Computed values

- tetragonal Cs₂YbBrCl₃ (I4mm): r²SCAN+rVV10 average net Bader charge per Cs atom 0.86 e, average net Bader charge per Yb atom 1.58 e, average net Bader charge per Br atom -0.82 e, average net Bader charge per Cl atom -0.83 e
- tetragonal zirconium gallium silicide (Zr₄GaSi) (P4/mcc): r2SCAN meta-GGA average net Bader charge per Zr atom 0.80 e, average net Bader charge per Ga atom -1.50 e, average net Bader charge per Si atom -1.70 e